First-principles data

- Hf6Zr2C (space group P-3m1): r²SCAN unit cell volume 372.1 Å³, number of formula units Z 2
- rhombohedral perovskite PrAlO3: PBE+D3 cell volume V (hexagonal axes) 324.0 Å³, number of formula units Z 6
- KInO2 (space group P-3m1): PET-MAD-S 1.6 (machine-learned potential) unit cell volume 58.52 Å³, number of formula units Z 1
- SiOF2 (space group Pnma): r2SCAN+rVV10 unit cell volume 203.5 Å³, number of formula units Z 4
- Nb2VSi6 (space group C222): PET-OMat-S (machine-learned potential) unit cell volume (Z = 2) 255.4 Å³, volume per atom 14.19 Å³
- TiMnCoSn (space group F-43m): PET-OMat-S (machine-learned potential) unit cell volume (16 atoms) 224.0 Å³
- Ba3Au2Zn2As4 (space group P-3m1): M06-SX cell volume (11 atoms) 288.6 Å³, volume per atom 26.24 Å³
- NaLa23V7O44(PO4) (space group P1): HSE volume of the conventional unit cell (Z = 1) 1272 Å³
- TbCuSb2 (space group P4/nmm): GGA-PBEsol unit cell volume 174.7 Å³, number of atoms in the cell 8
- Sc3Sn7 (space group Cmmm): r²SCAN unit-cell volume (Z = 2) 474.8 Å³, volume per atom 23.74 Å³
- GeCO4 (space group P4/nbm): GGA-PBE unit cell volume (Z = 2) 97.18 Å³
- LiAgHgGeSe4 (space group I-4): r2SCAN+rVV10 volume of the unit cell 401.6 Å³, number of atoms in the cell 16
- Zn5Te4S (space group Imm2): r2SCAN+rVV10 unit-cell volume 523.2 Å³, number of formula units Z 2
- Li2CdCoF7 (space group Ima2): PBE+U unit cell volume (44 atoms) 566.3 Å³
- InSbSe2 (space group P3m1): GGA-PBE cell volume (4 atoms) 163.3 Å³, volume per atom 40.82 Å³
- GeSiO4 (space group P21/c): MACE-MPA-0 (machine-learned potential) unit-cell volume (12 atoms) 106.4 Å³
- Cs3AuGe4 (space group Pmmn): GGA-PBEsol unit cell volume (16 atoms) 564.9 Å³, volume per atom 35.31 Å³
- Cs3Bi2CuS5 (space group R3m): r2SCANh cell volume V (hexagonal axes) 959.6 Å³, number of formula units Z 3
- perovskite SrFeO3: GGA-PBEsol conventional cell volume 54.66 Å³, number of formula units Z 1
- HoScO2Br2 (space group Pmma): r2SCAN+rVV10 unit cell volume (Z = 2) 227.9 Å³, volume per atom 18.99 Å³
- CaZrSb2 (space group R3m): r2SCAN+rVV10 unit cell volume (hexagonal axes, 12 atoms) 340.2 Å³, volume per atom 28.35 Å³
- Ga3SbN2 (space group Cmc21): GGA-PBEsol cell volume V 371.9 Å³, number of formula units Z 4
- Au2O3Se3S (space group P1): r2SCAN+rVV10 volume of the unit cell 1229 Å³, number of atoms in the cell 63, volume per atom 19.51 Å³
- Mn2HF3 (space group C222): r2SCAN+U cell volume (24 atoms) 336.7 Å³